DFT-r2SCAN run on dihafnium nitride (Hf2N) (No. 136) finished: shortest Hf–N bond length = 2.22 Å
PET-MAD-S 1.6 (machine-learned potential) run on chalcopyrite zinc tin phosphide finished: V/N = 22.7 Å³/atom
DFT-r2SCAN run on Zr3Pd3Sb4 (No. 220) finished: number of 5p electrons per antimony atom in filled states = 3.6, centroid of the occupied Sb 5p PDOS (E_VBM = 0) = -3.06 eV
r²SCAN+rVV10 run on C9H10NO9Tb (No. 2) finished: bulk elastic modulus = 20 GPa